DFT results

## Al2Rh (I4/mmm, No. 139)
r2SCAN results
mean Bader charge (Rh): -2.98 e
mean Bader charge (Al): 1.49 e

## Co2AgCsCl6 (C2/c, No. 15)
r2SCAN+U+rVV10 results
mean Bader charge (Cs): 0.87 e
mean Bader charge (Ag): 0.64 e
mean Bader charge (Co): 1.23 e
mean Bader charge (Cl): -0.66 e

## Au5Cu4Ta (P4/mmm, No. 123)
r2SCAN results
mean Bader charge (Ta): 1.17 e
mean Bader charge (Cu): 0.35 e
mean Bader charge (Au): -0.51 e

## IrAg2LiF8 (P2/m, No. 10)
r2SCAN+rVV10 results
mean Bader charge (Li): 0.93 e
mean Bader charge (Ag): 1.04 e
mean Bader charge (Ir): 2.21 e
mean Bader charge (F): -0.65 e